DFT results

[r2SCAN+rVV10] Rh4InBi12 (Im-3, no. 204): density of states at the Fermi level with spin-orbit coupling = 0.40 per eV per atom
[r2SCAN] Ta2Au (P42/mnm, no. 136): density of states at the Fermi level with spin-orbit coupling = 0.78 per eV per atom
[r2SCAN] Hf4Nb2C3S3 (C2/c): density of states at the Fermi level with spin-orbit coupling = 0.35 per eV per atom, cohesive energy including spin-orbit coupling = 7.01 eV atom⁻¹
[r2SCAN] RbAmO2 (P63/mmc): density of states at the Fermi level with spin-orbit coupling = 0.39 per eV per atom
[r2SCAN] V2MoSn (P4/mmm, no. 123): density of states at the Fermi level with spin-orbit coupling = 0.58 per eV per atom
[r2SCAN] Ca2Pt5P2 (P4/mmm, no. 123): density of states at the Fermi level with spin-orbit coupling = 0.28 per eV per atom, cohesive energy including spin-orbit coupling = 4.97 eV atom⁻¹
[r2SCAN] Sr3Au4P2 (C2/m, no. 12): density of states at the Fermi level with spin-orbit coupling = 0.18 per eV per atom
[r2SCAN] Hf5NbFe4 (P4/mmm, no. 123): density of states at the Fermi level with spin-orbit coupling = 0.52 per eV per atom, cohesive energy including spin-orbit coupling = 5.58 eV atom⁻¹
[r2SCAN] Mg2IrGe2 (P4/mbm, no. 127): density of states at the Fermi level with spin-orbit coupling = 0.15 per eV per atom
[r2SCAN] MgMnSn (P4/nmm, no. 129): density of states at the Fermi level with spin-orbit coupling = 0.34 per eV per atom
[r2SCAN] Pd8AuIn2 (C2/m, no. 12): density of states at the Fermi level with spin-orbit coupling = 0.41 per eV per atom
[r2SCAN] Y4PtAl (F-43m, no. 216): density of states at the Fermi level with spin-orbit coupling = 0.89 per eV per atom, cohesive energy including spin-orbit coupling = 4.85 eV atom⁻¹